Simulation summary

CoNi3S4 in P-43m by PBEsol+DMFT → electronic heat capacity coefficient γ 21.936 mJ/(mol K²)
CoRu2Sc3 in Cmmm, #65 by PBEsol+DMFT → electronic heat capacity coefficient γ 10.884 mJ/(mol K²)
Rh2PdZn3 in P4/mmm, -0.5% biaxial strain in the (100) plane by PBEsol+DMFT → electronic heat capacity coefficient γ 5.718 mJ/(mol K²)
BaRh2Si in R-3m, #166 by PBEsol+DMFT → electronic heat capacity coefficient γ 4.580 mJ/(mol K²)